DFT results

MgPbSe$_4$Sn$_2$ in P2/m, monoclinic | PBEsol | unit-cell volume (8 atoms): 204.7 Å³
Ba2CuAs2 in Cmc21 | r2SCAN | volume of the unit cell: 633.7 Å³ | number of atoms in the cell: 20
LiPSn in P6$_3$mc, hexagonal | r2SCAN | unit cell volume: 145.0 Å³ | number of formula units Z: 2
NiSrZn$_2$ in R3m, rhombohedral | PBEsol | unit cell volume (hexagonal axes): 243.8 Å³ | number of formula units Z: 3
Br$_5$Cs$_2$Rb$_2$Tl in C2, monoclinic | MACE-MPA-0 (machine-learned potential) | cell volume (Z = 2): 900.0 Å³
BaCaGe$_2$Rh$_2$ in P4mm, tetragonal | r2SCAN | cell volume V: 147.6 Å³ | number of formula units Z: 1
sodium lanthanum titanate in P4/mmm, tetragonal | r2SCAN | volume of the conventional unit cell (Z = 1): 117.0 Å³
Al$_2$N$_3$Sc in Pmn2$_1$, orthorhombic | r2SCAN | unit-cell volume: 519.8 Å³ | number of atoms in the cell: 48 | volume per atom: 10.83 Å³